DFT results

Calculations on Cu₄Ge₁₁Te₁₃ (space group Cm, monoclinic) with DFT (r2SCAN) yield a conventional cell volume of 1459 Å³ and a number of atoms in the cell of 56.

With PBE+rVV10L, we obtain for bcc Nb a conventional cell volume (2 atoms) of 36.40 Å³.

With hybrid DFT (HSE06), we obtain for AuAgNa₂Se₂ (space group P6̄m2, hexagonal) a conventional cell volume of 138.8 Å³ and a number of atoms in the cell of 6.

Calculations on SnSi₃O₈ (space group P3m1, trigonal) with rigid-ion Morse (force field) yield a conventional cell volume of 235.6 Å³, a number of formula units Z of 1 and a volume per atom of 19.63 Å³.

Calculations on Zn₃Au₃Rb₂ (space group P3m1, trigonal) with r2SCAN+rVV10 yield a conventional cell volume of 215.5 Å³ and a number of formula units Z of 1.

With SevenNet-0 (machine-learned potential), we obtain for Bi₄Sc₅Te (space group I4/mmm, tetragonal) a conventional cell volume of 542.3 Å³ and a number of atoms in the cell of 20.

Calculations on InAlLi₂Se₄ (space group I4̄, tetragonal) with DFT-PBEsol yield a conventional cell volume of 391.7 Å³, a number of formula units Z of 2 and a volume per atom of 24.48 Å³.

With DFT-PBEsol, we obtain for ordered Ge₀.₅Si₀.₅S₂ (space group I4̄, tetragonal) a conventional cell volume of 271.1 Å³ and a number of atoms in the cell of 12.